{"compound": "trigonal HfTaNb2C2", "space_group": "P3m1", "method": "PBEsol+DMFT", "electronic heat capacity coefficient γ [mJ/(mol K²)]": 9.888}
{"compound": "tetragonal SrPtAuGa2", "space_group": "P4/nmm", "method": "r²SCAN", "energy above hull [meV/atom]": 26, "cohesive energy [eV/atom]": 4.09, "states at Fermi level [per eV per atom]": 0.48, "unenhanced Sommerfeld coefficient [mJ/(mol K²)]": 5.60, "density [g/cm³]": 10.02, "formation energy with spin-orbit coupling [eV/atom]": -0.774}
{"compound": "orthorhombic Cr5Ni", "space_group": "Cmmm", "method": "PBEsol+DMFT", "electronic heat capacity coefficient γ [mJ/(mol K²)]": 20.160}
{"compound": "orthorhombic Y3Pt4In4", "space_group": "Immm", "method": "r²SCAN", "energy above hull [meV/atom]": 60, "cohesive energy [eV/atom]": 5.05, "states at Fermi level [per eV per atom]": 0.52, "unenhanced Sommerfeld coefficient [mJ/(mol K²)]": 13.6, "density [g/cm³]": 10.48, "formation energy with spin-orbit coupling [eV/atom]": -0.967}
{"compound": "Gd3Co4Sn13", "space_group": "Pm-3n", "method": "r²SCAN", "energy above hull [meV/atom]": 31, "cohesive energy [eV/atom]": 3.92, "states at Fermi level [per eV per atom]": 0.36, "unenhanced Sommerfeld coefficient [mJ/(mol K²)]": 17.0, "density [g/cm³]": 8.68, "formation energy with spin-orbit coupling [eV/atom]": -0.247}
{"compound": "tetragonal Li2CaSiO4", "space_group": "I-42m", "method": "r2SCAN+rVV10, harmonic", "ratio of the lowest phonon gap's upper edge to its lower (1 if there is no gap) by r2SCAN": 1.3, "zero-point energy by r2SCAN [meV per atom]": 83.9, "vibrational entropy at 298 K by r2SCAN [J/(mol K)]": 115.2}
{"compound": "monoclinic La6SbP2S3", "space_group": "C2/m", "method": "r2SCAN+rVV10", "energy above hull [meV/atom]": 37, "cohesive energy [eV/atom]": 5.81, "states at Fermi level [per eV per atom]": 0.37, "unenhanced Sommerfeld coefficient [mJ/(mol K²)]": 10.4, "density [g/cm³]": 5.58, "formation energy with spin-orbit coupling [eV/atom]": -2.099}
{"compound": "cubic NiCuAuZn", "space_group": "F-43m", "method": "r²SCAN", "energy above hull [meV/atom]": 85, "cohesive energy [eV/atom]": 3.43, "states at Fermi level [per eV per atom]": 0.41, "unenhanced Sommerfeld coefficient [mJ/(mol K²)]": 3.88, "density [g/cm³]": 12.1, "formation energy with spin-orbit coupling [eV/atom]": -0.084}
{"compound": "chalcopyrite In0.5Ga0.5P", "method": "r²SCAN", "isochoric heat capacity (50 K) [J/(mol K)]": 11.8, "isochoric heat capacity (100 K) [J/(mol K)]": 24.2, "isochoric heat capacity (200 K) [J/(mol K)]": 39.0, "isochoric heat capacity (298 K) [J/(mol K)]": 44.2, "isochoric heat capacity (600 K) [J/(mol K)]": 48.4, "isochoric heat capacity (1000 K) [J/(mol K)]": 49.4}
{"compound": "trigonal CeMg2P2", "space_group": "P-3m1", "method": "r²SCAN", "energy above hull [meV/atom]": 4, "cohesive energy [eV/atom]": 3.95, "states at Fermi level [per eV per atom]": 0.40, "unenhanced Sommerfeld coefficient [mJ/(mol K²)]": 4.75, "density [g/cm³]": 3.80}
{"compound": "cubic CaGa2O4", "space_group": "Fd-3m", "method": "r²SCAN", "vibrational entropy (50 K) [J/(mol K)]": 6.3, "vibrational entropy (100 K) [J/(mol K)]": 28.0, "vibrational entropy (200 K) [J/(mol K)]": 83.3, "vibrational entropy (298 K) [J/(mol K)]": 131.6, "vibrational entropy (600 K) [J/(mol K)]": 238.0, "vibrational entropy (1000 K) [J/(mol K)]": 323.4}
{"compound": "orthorhombic Fe3Ni", "space_group": "Cmmm", "method": "r²SCAN", "energy above hull [meV/atom]": 38, "cohesive energy [eV/atom]": 4.69, "states at Fermi level [per eV per atom]": 0.71, "unenhanced Sommerfeld coefficient [mJ/(mol K²)]": 6.72, "density [g/cm³]": 8.18}